1. Ba6Sb3O2 (I4/mmm): rev-vdW-DF2 ρ 5.24 g/cm³, energy above the lowest-energy combination of other phases 45 meV/atom, total density of states (TDOS) at E$_F$ 0.58 per eV per atom
2. monoclinic NbSiO$_4$ (C2, #5): DFT-r2SCAN ρ 4.16 g/cm³, energy above the lowest-energy combination of other phases 39 meV/atom, cohesive energy E$_c$ 6.61 eV per atom
3. Sc8Hf3TaN12 (P63/mmc): DFT-r2SCAN ρ 7.62 g/cm³, energy above the lowest-energy combination of other phases 21 meV/atom, cohesive energy E$_c$ 6.96 eV per atom, total density of states (TDOS) at E$_F$ 0.14 per eV per atom
4. monoclinic YNaS$_2$ (P2/m, #10): DFT-r2SCAN ρ 3.041 g/cm³, ⟨d$_{NN}$⟩ 2.740 Å, unit-cell edge length a 6.923 Å, b-axis length 3.964 Å, lattice constant c 7.171 Å, angle between the a and c axes of the conventional cell 102.4 deg
5. delafossite CoPdO$_2$ (R$\bar{3}$m, #166): DFT-r2SCAN ρ 8.01 g/cm³, energy above the lowest-energy combination of other phases -79 meV/atom, cohesive energy E$_c$ 4.70 eV per atom, total density of states (TDOS) at E$_F$ 0.12 per eV per atom
6. tetragonal PdPt$_4$Ag$_4$ (I4/mmm, #139): DFT-r2SCAN ρ 15.26 g/cm³, ⟨d$_{NN}$⟩ 2.812 Å, unit-cell edge length a 8.492 Å, lattice constant c 3.979 Å, mean Pd–neighbor distance (12 nearest neighbors) 2.816 Å, mean Pt–neighbor distance (12 nearest neighbors) 2.822 Å
7. La3Ag2Ga (P4/mmm): DFT-r2SCAN ρ 7.08 g/cm³
8. non-crystalline Ge$_{10}$Sb$_{55}$Se$_9$Te$_{26}$: r²SCAN+rVV10 (remark: a learned potential made the glass) mass density 5.85 g/cm³
9. a-B$_{30}$Co$_{55}$P$_9$Sc$_6$: DFT-r2SCAN (remark: a learned potential made the glass) mass density 7.007 g/cm³, formation energy per atom (E$_{form}$) -0.215 eV per atom
10. amorphous Ta48Ti31Ni21: DFT-r2SCAN (remark: a learned potential made the glass) mass density 11.6 g/cm³
11. tetragonal ThPb (I4$_1$/amd, #141): DFT-r2SCAN ρ 11.8 g/cm³; vs measured: density = 12.51 g/cm³ (tetragonal, related to α-ThSi2, X-ray density, X-ray powder diffraction)
12. cubic CsSrH$_3$ (Pm$\bar{3}$m, #221): DFT-r2SCAN ρ 3.22 g/cm³, energy above the lowest-energy combination of other phases 23 meV/atom, cohesive energy E$_c$ 2.38 eV per atom
13. Zn3Mo2O9 (P21/m): DFT-r2SCAN ρ 4.31 g/cm³, energy above the lowest-energy combination of other phases 8 meV/atom, cohesive energy E$_c$ 4.87 eV per atom
14. CuPt-ordered GaAlAs$_2$: DFT-r2SCAN ρ 4.48 g/cm³, energy above the lowest-energy combination of other phases 3 meV/atom, cohesive energy E$_c$ 3.58 eV per atom
15. SrCu2S2 (I41/amd): DFT-r2SCAN ρ 4.19 g/cm³, energy above the lowest-energy combination of other phases 42 meV/atom, cohesive energy E$_c$ 4.18 eV per atom
16. non-crystalline Sn$_{0.63}$Zn$_{0.19}$Si$_{0.1}$Ga$_{0.08}$O$_{1.77}$: r²SCAN+rVV10 (remark: a learned potential made the glass) mass density 5.968 g/cm³, E 114.543 GPa, ⟨CN_cation⟩ 5.317, bond length averaged over all bonds 2.010 Å, formation energy per atom (E$_{form}$) -1.857 eV per atom
17. triclinic Na$_6$(XeO$_6$)(O$_2$) (P$\bar{1}$, #2): DFT-r2SCAN ρ 3.44 g/cm³, cohesive energy E$_c$ 2.85 eV per atom
18. rhombohedral Zr$_8$C$_3$N$_4$ (R$\bar{3}$m, #166): DFT-r2SCAN ρ 6.82 g/cm³, energy above the lowest-energy combination of other phases 22 meV/atom, cohesive energy E$_c$ 7.33 eV per atom, total density of states (TDOS) at E$_F$ 0.19 per eV per atom
19. orthorhombic MgPtCl$_4$ (Cmmm, #65): DFT-r2SCAN ρ 3.77 g/cm³, energy above the lowest-energy combination of other phases 162 meV/atom, cohesive energy E$_c$ 3.31 eV per atom
20. non-crystalline La$_{0.47}$Sr$_{0.3}$Al$_{0.12}$Si$_{0.11}$O$_{1.405}$: r²SCAN+rVV10 (remark: a learned potential made the glass) mass density 5.128 g/cm³, E 71.770 GPa, ⟨CN_cation⟩ 5.898, bond length averaged over all bonds 2.381 Å, formation energy per atom (E$_{form}$) -3.426 eV per atom
21. non-crystalline Y$_{0.45}$Si$_{0.43}$Mg$_{0.12}$O$_{1.655}$: a learned potential mass density 3.851 g/cm³, number density n 75.573 atoms/nm³, ⟨CN_cation⟩ 5.323
22. tetragonal W$_3$Ge (P4/nmm, #129): DFT-r2SCAN ρ 16.68 g/cm³, energy above the lowest-energy combination of other phases 55 meV/atom, cohesive energy E$_c$ 6.89 eV per atom, total density of states (TDOS) at E$_F$ 0.20 per eV per atom
23. amorphous Ge24As15S32Te29: r²SCAN+rVV10 (remark: a learned potential made the glass) mass density 4.23 g/cm³
24. rhombohedral ScGa$_3$S$_6$ (R$\bar{3}$, #148): DFT-r2SCAN ρ 3.81 g/cm³, cohesive energy E$_c$ 4.05 eV per atom